Calculated properties

Within GGA-PBEsol, CaPdAgGa (No. 160) is found to have a lowest zone-centre optic mode frequency (negative when imaginary) of 75.73 cm^-1, an ab-plane electron-phonon resistivity at 300 K of 12.46 micro-ohm cm, a phonon contribution to the c-axis resistivity at 300 K of 39.93 micro-ohm cm, a λep of 0.585 and a mean free path of electrons at 300 K of 6.395 nm. TiN (No. 187) was studied in PET-OMat-S (machine-learned potential), where its lowest zone-centre optic mode frequency (negative when imaginary) equals 501.9 cm^-1. Within GGA-PBEsol, NaAgF₂ (No. 11) (+2% uniaxial deformation along [100]) is found to have a lowest zone-centre optic mode frequency (negative when imaginary) of 60.86 cm^-1. Within r2SCAN+D3(BJ), HfSSe (No. 31) is found to have a lowest zone-centre optic mode frequency (negative when imaginary) of 15.93 cm^-1. TaMn₄Ru (No. 216) ((111) biaxial strain, ε = +2%) was studied in GGA-PBEsol, where its lowest zone-centre optic mode frequency (negative when imaginary) equals 93.16 cm^-1. In experiments on KH (Fm-3m), the refractive index is 1.453 (at 589 nm, 298 K). KH (No. 160) was studied in r2SCAN meta-GGA, where its lowest zone-centre optic mode frequency (negative when imaginary) equals 73.66 cm^-1, its direction-averaged optical dielectric constant equals 2.587, its n_avg (long-wavelength limit, mean over directions) equals 1.609 and its optical birefringence (extraordinary minus ordinary) equals 0.001. Within PET-OMat-S (machine-learned potential), Sc8In (I4/mmm) is found to have a lowest zone-centre optic mode frequency (negative when imaginary) of 105.5 cm^-1. SrCaNI (No. 187) was studied in r2SCAN meta-GGA, where its lowest zone-centre optic mode frequency (negative when imaginary) equals 49.07 cm^-1, its κl,avg (300 K) equals 2.972 W/m·K, its κL perpendicular to c at 300 K equals 3.376 W/m·K, its c-axis lattice thermal conductivity at 300 K equals 2.162 W/m·K and its direction-averaged lattice contribution to the thermal conductivity at 300 K with every element isotopically pure equals 2.976 W/m·K. CaSnO3 (R-3) (-3% uniaxial strain along [11-20]) was studied in MACE-MPA-0 (machine-learned potential), where its lowest zone-centre optic mode frequency (negative when imaginary) equals 143.0 cm^-1. Within r2SCAN meta-GGA, kesterite Cu2ZnSnSe4 (I-4) (+4.5% shear strain between [110] and [001]) is found to have a lowest zone-centre optic mode frequency (negative when imaginary) of 60.73 cm^-1. Within r2SCAN meta-GGA, HfCuSn (No. 186) (-1% uniaxial deformation along [11̄00]) is found to have a lowest zone-centre optic mode frequency (negative when imaginary) of 93.65 cm^-1. Within r2SCAN meta-GGA, Ag₂HfP₂ (No. 164) is found to have a lowest zone-centre optic mode frequency (negative when imaginary) of 62.58 cm^-1.